Calculations on La4MgAgZn2 (R-3m) with r²SCAN yield an absorption of a small sphere in water (400 to 700 nm) of 21 μm²/μm³ and an absorption of a small sphere in water (700 to 1350 nm) of 5.4 μm²/μm³. With r2SCAN+U, we obtain for spinel Cu3Mn3O8 an energy of formation of -1.46 eV/atom. With r2SCAN with HSE06 band edges, we obtain for the N_O defect in orthorhombic barium indate (4b (0.25 0.63 0.37), allowed μi giving the lowest defect E_form) a formation energy with Fermi level at valence band top (charge +2) of 2.70 eV, a formation energy with Fermi level at valence band top (charge +1) of 3.28 eV, a formation energy with Fermi level at valence band top (charge 0) of 2.70 eV and a formation energy with Fermi level at valence band top (charge -1) of 4.11 eV. Calculations on Y2InN (#194) with PET-OMat-S (machine-learned potential) yield a lowest optical phonon at the zone centre (negative if imaginary) of 47.84 cm⁻¹. With r²SCAN, we obtain for the (Zr_Ga + S_O) complex in beta-gallium(III) oxide a metastable transition level above valence band (+4/+3) of -0.26 eV, a metastable transition level above valence band (+3/+2) of 0.65 eV and a metastable transition level above valence band (+2/+1) of 0.16 eV. With r²SCAN, we obtain for Ag4PoSe (#38) a mean Bader charge (Ag) of 0.20 e, a mean Bader charge (Po) of -0.20 e and a mean Bader charge (Se) of -0.60 e. Calculations on C2H8Cl5Hg2N (#14) with r2SCAN+rVV10 yield a shear modulus of 5.5 GPa, a Young's modulus of 14.6 GPa, a Poisson ratio of 0.32, a density of 3.82 g/cm³, a hydrostatic bulk modulus of 13.5 GPa and a universal anisotropy index of 0.90. With r²SCAN, we obtain for Ba2Nb2O7 (C2/m) (at 300 K) a frequency below which heat is carried in 100 nm grains (50%) of 45 cm-1 and a frequency below which heat is carried in 100 nm grains (90%) of 259 cm-1. Calculations on Sc2Rh3Au3 (Pmmm) with r²SCAN yield an elastic constant (C11) of 244 GPa, an elastic constant (C12) of 131 GPa, an elastic constant (C13) of 144 GPa, an elastic constant (C22) of 243 GPa, an elastic constant (C23) of 142 GPa and an elastic constant (C33) of 242 GPa. With r²SCAN, we obtain for NbAu2 on 6H-SiC(000-1) an interface energy of 1.77 J/m². With HSE06, we obtain for Ta2RuAlN2 (#129) a theoretical band gap of 0.00 eV. Calculations on an aluminum phosphide (111)A/gallium arsenide (111)B stack, fit 3 with HSE06 (remark: not checked against measurements) yield a valence offset (film less substrate) of -1.24 eV. Calculations on Fr2HgCl4 (#139) with r2SCAN+rVV10 shifted to the HSE06 gap yield a refractive index at 589 nm (across c) of 1.87 and a refractive index at 589 nm (along c) of 1.86. With r²SCAN, we obtain for K2PmPuO6 (Fm-3m) a distance to the next valence band of its spin of 0.00 eV. Calculations on monopotassium phosphoramidate (#14) with r²SCAN yield a rms displacement along one axis at 298 K (K) of 0.131 Å, a rms displacement along one axis at 298 K (P) of 0.106 Å, a rms displacement along one axis at 298 K (O) of 0.132 Å, a rms displacement along one axis at 298 K (N) of 0.119 Å and a rms displacement along one axis at 298 K (H) of 0.163 Å. With r2SCAN+rVV10, we obtain for C7H14CuN4S2 (P21) a nearest neighbours (N–H) of 1.02 Å, a nearest neighbours (C–H) of 1.08 Å, a nearest neighbours (C–N) of 1.17 Å, a nearest neighbours (C–S) of 1.62 Å and a nearest neighbours (Cu–N) of 1.94 Å.